Formula & Symmetry & Theory & Result \\
\hline
Sr2PtZn & R3m & PET-MAD-S 1.6 (machine-learned potential) & volume of the conventional unit cell (hexagonal axes, Z = 3) 399.9 Å³ \\
palladium (Pd) & - & PBE & volume of the conventional unit cell 61.17 Å³; number of atoms in the cell 4 \\
Tl2PbO2 & Pnma, #62 & r2SCAN+rVV10 & volume of the conventional unit cell (Z = 4) 442.4 Å³ \\
ordered InP0.5As0.5 & P-4m2, #115 & PET-OMAD-S+D3(BJ) (machine-learned potential) & volume of the conventional unit cell 104.0 Å³; number of atoms in the cell 4; volume per atom 25.99 Å³ \\
HgTiCO & P3m1, #156 & PBEsol & volume of the conventional unit cell 59.34 Å³; number of formula units Z 1 \\
CaAl2Te4 & I-4, #82 & r²SCAN & volume of the conventional unit cell 484.0 Å³; number of atoms in the cell 14; volume per atom 34.57 Å³ \\
Ti2VPt & Fm-3m & PET-OMat-S (machine-learned potential) & volume of the conventional unit cell 242.9 Å³; number of formula units Z 4; volume per atom 15.18 Å³ \\
sodium hexafluoroaluminate (Na3AlF6) & R3, #146 & PBEsol & volume of the conventional unit cell (hexagonal axes) 365.1 Å³; number of atoms in the cell 30 \\
TaVMoC3 & P3m1, #156 & PBE & volume of the conventional unit cell (Z = 1) 61.51 Å³ \\
Fe4Co & R-3m, #166 & MEAM (force field) & volume of the conventional unit cell (hexagonal axes) 174.7 Å³; number of atoms in the cell 15; volume per atom 11.65 Å³ \\
Sr7ZnMn16F48 & P3 & HSE06 & volume of the conventional unit cell (Z = 1) 1082 Å³; volume per atom 15.03 Å³ \\
RuPdNi2Si4 & Pm & BLYP & volume of the conventional unit cell 114.0 Å³; number of formula units Z 1 \\